Ge₁₀SSeTe₈ (space group C2/m, #12)
functional: PET-OMat-S (machine-learned potential)
cell volume V: 1059 Å³
number of formula units Z: 2
volume per atom: 26.48 Å³

CuPt-ordered AlGaAs₂
functional: GFN1-xTB (tight binding)
cell volume V (hexagonal axes): 273.7 Å³
number of formula units Z: 3